La3Au in contact with amorphous SiO2 was studied in r²SCAN with HSE06 band edges (remark: a learned potential made the glass; doubtful), where its φ_Bp equals 6.081 eV. Within HSE06, PbSnZn2Te4 in No. 12 (remark: doubtful: it includes the strain energy of another functional's geometry) is found to have a formation energy from the elements of -0.29 eV atom⁻¹. Within r2SCAN, Pd8SnP2 in C2/m is found to have a compression modulus of 167 GPa. CdNi4O8 in No. 166 was studied in r²SCAN+U, where its in-plane (ab) electron effective mass equals 1.1 m_e and its electron effective mass along c equals 2.3 m_e. Within r²SCAN+rVV10, amorphous Ga0.38Sn0.33In0.29O1.665 (remark: a learned potential made the glass; this method failed its lab check; its conductivities tend to be low) is found to have a harmonic (Allen-Feldman) thermal conductivity at 600 K of 0.911 W/(m·K). C17H9ClO3 in No. 2 was studied in r²SCAN+rVV10, where its mean atoms-in-molecules (AIM) charge on C equals 0.17 e, its mean atoms-in-molecules (AIM) charge on H equals 0.09 e, its mean atoms-in-molecules (AIM) charge on O equals -1.17 e and its mean atoms-in-molecules (AIM) charge on Cl equals -0.22 e. Within r²SCAN shifted to the HSE06 gap, EuGeRuO6 in No. 149 is found to have an ordinary refractive index at 589 nm of 2.57 and a n_c(589 nm) of 2.69. Within r2SCAN, ScMgZr2 in No. 25 is found to have a spectral width of the indefinite-permittivity range of 0.00 eV and a mean ε2 over 800–2500 nm (interband only, no Drude term) of 45. La3CuGe3 in No. 44 (-1% (001) biaxial strain) was studied in r2SCAN (remark: without LO-TO splitting), where its ω_max(Γ) equals 236 1/cm. Mn3O2F4 in No. 2 was studied in r²SCAN+U, where its magnetisation μ_0M equals 1.45 T. Within r2SCAN, BaAlSn in No. 194 is found to have a lightness (L*) of 71, a colour parameter a* of 3, a b* coordinate in CIELAB colour space of -1 and a C* value in CIELAB color space of 4. Within r²SCAN+rVV10, C15H18O5 in No. 4 is found to have a carbon 2p occupation number per atom of 2.7, a mean energy of the filled carbon 2p states measured from the valence band edge of -5.05 eV, a hydrogen 1s occupation number per atom of 0.6, a mean energy of the filled hydrogen 1s states measured from the valence band edge of -5.26 eV, an oxygen 2p occupation number per atom of 4.5 and a mean energy of the filled oxygen 2p states measured from the valence band edge of -4.12 eV. Within r2SCAN, ordered Ba0.5Ca0.5PtGa2 in No. 38 is found to have a barium 5p occupation number per atom of 5.9, a Ba 5p-band center vs. E_F (occupied states) of -13.61 eV, a platinum 5d occupation number per atom of 9.0, a Pt 5d-band center vs. E_F (occupied states) of -3.73 eV, a gallium 4s occupation number per atom of 1.3 and a Ga 4s-band center vs. E_F (occupied states) of -6.33 eV. Within r²SCAN+rVV10, polar orthorhombic ZrO2(100) deposited on rhombohedral NaN3(01-12) is found to have an interface separation energy of 0.713 J m-2, a shortest film–substrate distance of 2.25 angstrom and an interface dipole of 1.61 eV. Within r2SCAN, ScZr2N3 in C2/m is found to have an average volume per atom of 11.8 Å3/atom. Within HSE06, PaIBr6 in C2/m is found to have a theoretical energy gap of 2.60 eV.